Simulation summary

Calculations on LaBiS3 (space group P21/m) with r2SCAN+rVV10 yield a vibrational free energy (50 K) of 29 meV/atom, a vibrational free energy (100 K) of 24 meV/atom, a vibrational free energy (200 K) of 3 meV/atom, a vibrational free energy (298 K) of -29 meV/atom, a vibrational free energy (600 K) of -170 meV/atom and a vibrational free energy (1000 K) of -417 meV/atom.
With r²SCAN, we obtain for Sr2Zn2O2TeS (space group P3m1) a rms displacement at 298 K (Sr, c) of 0.111 Å, a rms displacement at 298 K (Sr, perpendicular to c) of 0.091 Å, a rms displacement at 298 K (Zn, c) of 0.097 Å, a rms displacement at 298 K (Zn, perpendicular to c) of 0.114 Å, a rms displacement at 298 K (O, c) of 0.097 Å and a rms displacement at 298 K (O, perpendicular to c) of 0.101 Å.
With MS-B86bl, we obtain for a Mg atom occupying an In lattice site (MgIn) in PdNiIn4 (space group Fmmm) (1-in-16 replacement) (remark: doubtful: it includes the strain energy of another functional's geometry) a substitution energy of -0.3 eV.
With r2SCAN+U, we obtain for La4CoO8 (space group C2/c) an elastic constant (C44) of 66.9 GPa, an elastic constant (C55) of 67.2 GPa, an elastic constant (C66) of 51.3 GPa, an elastic constant (C15) of -8.1 GPa, an elastic constant (C25) of 1.1 GPa and an elastic constant (C35) of -7.6 GPa.